Simulation summary

According to r2SCAN meta-GGA, Mg3PdIn2 (Cmmm) has an interband imaginary permittivity ε″ at 0.5 eV of 133, an interband imaginary permittivity ε″ at 0.75 eV of 71, an interband imaginary permittivity ε″ at 1 eV of 47, an interband imaginary permittivity ε″ at 1.25 eV of 35, an interband imaginary permittivity ε″ at 1.5 eV of 21 and an interband imaginary permittivity ε″ at 2 eV of 15.

At the r2SCAN meta-GGA level, LaNi2Al (P63/mmc) shows a shear modulus of elasticity of 34.8 GPa, a tensile modulus of 92.1 GPa, a Poisson ratio (ν) of 0.32, a density ρ of 6.36 g/cm3, a bulk modulus −V(∂P/∂V) of 85.7 GPa and an elastic anisotropy index Aᵁ of 0.70.

At the r2SCAN meta-GGA level, NbMnPd2 (P4/mmm) shows a plasma energy ħω_p of 4.16 eV, an rms electron group velocity at EF of 4.96 ×10⁵ m/s, an interconnect figure of merit ρλ of 15.3 ×10⁻¹⁶ Ω m², a min. plasma freq. of 3.84 eV, a maximum plasma frequency of 4.75 eV and a figure of merit ρλ along the optimal transport axis of 12.4 ×10⁻¹⁶ Ω m².

At the HSE06 hybrid DFT level, α-SnS (Pnma) shows a computed widest gap in the density of states around EF of 1.396 eV and a computed energy separation between the highest filled and lowest empty states of 1.396 eV. As measured, SnS (Pnma) has a band gap of 1.1 eV (herzenbergite, indirect).

According to r²SCAN+U+rVV10, C4H12CoO9 (Cc) has a Co magnetic moment of 2.64 μB.

According to r2SCAN meta-GGA, La3RhSn3Ge2 (P-62m) has a per-atom electron population of the occupied La(5d) states of 2.2, an occupied La 5d band center relative to the Fermi level of -2.56 eV, a per-atom electron population of the occupied La(4f) states of 0.2, an occupied La 4f band center relative to the Fermi level of -1.77 eV, a per-atom electron population of the occupied Rh(4d) states of 8.4 and an occupied Rh 4d band center relative to the Fermi level of -2.63 eV.

At the r2SCAN meta-GGA level, Mg2SeS (P-4m2) (at 600 K) shows an upper cut-off frequency enclosing 50% of the integrated spectral thermal conductivity κ(ω) of 60 cm^-1 and an upper cut-off frequency enclosing 90% of the integrated spectral thermal conductivity κ(ω) of 133 cm^-1.

According to r2SCAN meta-GGA, double perovskite Sr2NdSbO6 has a bulk-to-shear modulus ratio of 2.03, a P-wave velocity VP of 6.12 km s⁻¹, a transverse acoustic velocity of 3.34 km s⁻¹, an average acoustic velocity of 3.72 km s⁻¹, a θ_Debye of 452 K and a minimum lattice thermal conductivity κ_min of 1.2 W/(m K).

At the r2SCAN meta-GGA level, ScMgMo (P4/nmm) shows an enthalpy of formation of -0.03 eV/atom.

At the r2SCAN meta-GGA level, MgZrCu2 (Fm-3m) shows an interband imaginary permittivity ε″ at 3 eV of 8.9 and an interband imaginary permittivity ε″ at 5 eV of 12.

According to r2SCAN meta-GGA, LiSr2PuO6 (P21/c) has a Pu–O nearest-neighbor distance of 1.99 Å, a Li–O nearest-neighbor distance of 2.14 Å and a Sr–O nearest-neighbor distance of 2.52 Å.

According to r2SCAN meta-GGA, the (001) surface of Sc4Bi2O (I4/mmm) (ending in Sc over Bi) has a directionally averaged tensile surface stress of 0.5 N/m.

According to r²SCAN+rVV10, ZrSe2S (P21/m) (T/K = 300) has a v_median of heat carriers along the axis of smallest κ of 1.6 km s⁻¹ and a τ_median of heat carriers along the axis of smallest κ of 97 ps.

According to r2SCAN meta-GGA, RhPd2Bi (P4/mmm) has an EFG tensor eigenvalue Vzz for Bi of 16.1 ×10²¹ V/m², a Bi-site field-gradient asymmetry parameter of 0.00, a size of the Bi NMR quadrupolar coupling CQ of 165 MHz and a highest ν_NQR(Bi) of 27.4 MHz.

At the r2SCAN meta-GGA level, MgRhCuSn (F-43m) shows a Mg–Cu nearest-neighbor distance of 2.73 Å, a Mg–Rh nearest-neighbor distance of 2.73 Å and a Rh–Sn nearest-neighbor distance of 2.73 Å.

At the GGA-PBEsol level, MgCu2SnSe2S2 (P2) ((1+1) SL) shows an enthalpy of formation of -0.55 eV/atom.

According to r2SCAN meta-GGA, rhombohedral BiAlO3 (R3c) has an average on-site harmonic force constant for bismuth of 193 N/m, an average on-site harmonic force constant for aluminum of 280 N/m and an average on-site harmonic force constant for oxygen of 199 N/m.

According to r²SCAN with HSE06 band edges, interstitial Li in cubic BAs (F-43m) has a (+1/0) donor level above the valence band of 1.79 eV and a donor ionization energy (+1/0) of 0.04 eV.

According to HISS, Bi2I5Br (P1) (remark: doubtful: it includes the strain energy of another functional's geometry) has a formation energy referenced to the R-3 phases of BiBr3 and BiI3 of 1.710 meV/atom.

According to r2SCAN meta-GGA, hexagonal ZnTe (P63mc) has a hole effective mass (harmonic mean over directions) of 0.281 m0. Experimentally, ZnTe (phase not stated) has a hole mass of 0.6 m_e (weighted average).

According to r2SCAN meta-GGA, α-CdSO4 (T/K = 300) has a cubic anharmonic force as a percentage of the harmonic force at classical thermal displacements of 13.

According to r2SCAN meta-GGA, NbMnCo (Imma) has a bulk modulus B0 of 178 GPa.

At the r2SCAN meta-GGA level, the (10-10) surface of BaLaPd4Sn2 (P-6m2) (ending in half a plane of BaPd2 over 2 Sn) shows a WF of 3.35 eV.

At the r²SCAN+U level, Rb2Cu3RhF12 (R-3m) shows a magnetization M of 0.00 Bohr magnetons per atom.

According to r²SCAN shifted to the HSE06 gap, NaSmTiO4 (P4/nmm) (remark: 4f levels left out) has a direct absorption onset at α = 1 μm⁻¹ of 4.56 eV, a computed E_onset − Eg of 0.30 eV, a direct absorption onset at α = 10 μm⁻¹ of 5.67 eV, a direct optical absorption coefficient α at λ = 589 nm of 0.00 per μm and an ideal PCE at 0.5 μm absorber thickness (direct transitions only) of 0.0 %.

At the r²SCAN+U level, majindeite (Mg2Mo3O8) shows a shear modulus of elasticity of 84.5 GPa, a tensile modulus of 219 GPa, a Poisson ratio (ν) of 0.30, a density ρ of 5.41 g/cm3, a bulk modulus −V(∂P/∂V) of 175 GPa and an elastic anisotropy index Aᵁ of 0.50.

According to r²SCAN+SOC, tetragonal CrB has a m_orb(Cr) for M ∥ [1 −1 0] of -0.004 μB.

According to r²SCAN+U, GaV2O4 (I41/amd) has a largest local moment of 1.83 μB, a Js of 0.00 T and an abs(P(EF)) of 0.00 %.

According to r2SCAN meta-GGA, Zr5Ge4 (P41212) has a DOS at the Fermi level of 0.57 per eV per atom.

At the HSE06 with r²SCAN's spin-orbit shift level, the GaSe/TeO2 vdW heterojunction shows a computed Eg(TeO2) of 3.67 eV and a computed Eg(GaSe) of 2.98 eV.

At the r²SCAN+rVV10 level, CsSrPrBr6 (P-31c) shows a hole effective mass mh* in the (001) plane of 11 m0 and an effective mass of holes in the c direction of 2.0 m0.

According to r2SCAN meta-GGA, HfPt5Al (P4/mmm) has a ρλ along the worst axis of 37.4 ×10⁻¹⁶ Ω m².